Computed values

Within r²SCAN with spin–orbit coupling, free carriers (electrons) in SrNb2O6 (strontium metaniobate) (space group Pbam) is found to have a S (600 K, doping 1e+18 cm⁻³) of -599 μV/K, a S (600 K, doping 1e+19 cm⁻³) of -401 μV/K, a S (600 K, doping 1e+20 cm⁻³) of -212 μV/K and a S (600 K, doping 1e+21 cm⁻³) of -67 μV/K.

Within r²SCAN with spin–orbit coupling, free carriers (electrons) in O5SiZn2 (space group Imm2) is found to have a S (600 K, doping 1e+18 cm⁻³) of -501 μV/K, a S (600 K, doping 1e+19 cm⁻³) of -305 μV/K and a S (600 K, doping 1e+20 cm⁻³) of -130 μV/K.

Holes in SrBr2 (space group Pnma) was studied in r²SCAN with spin–orbit coupling, where its S (600 K, doping 1e+18 cm⁻³) equals 744 μV/K, its S (600 K, doping 1e+19 cm⁻³) equals 546 μV/K, its S (600 K, doping 1e+20 cm⁻³) equals 350 μV/K and its S (600 K, doping 1e+21 cm⁻³) equals 164 μV/K.

Within r²SCAN with spin–orbit coupling, free holes in Cu2GeHgSSe3 (space group Cm) (remark: The undoped crystal's own electrons and holes change the coefficient by 10 μV/K or more up to 10¹⁹ per cm³ at 300 K, up to 10²⁰ at 600 K and up to 10²⁰ at 900 K, and the second set's often at heavier doping and lower temperature too. Those values, of which some even have their sign reversed, hang on the gap, and on giving electrons and holes the same relaxation time. r2SCAN usually makes a gap too narrow. HSE06 gives these bands a gap of 0.58 eV) is found to have a S (600 K, doping 1e+18 cm⁻³) of -54 μV/K, a S (600 K, doping 1e+19 cm⁻³) of 38 μV/K, a S (600 K, doping 1e+20 cm⁻³) of 241 μV/K and a S (600 K, doping 1e+21 cm⁻³) of 118 μV/K.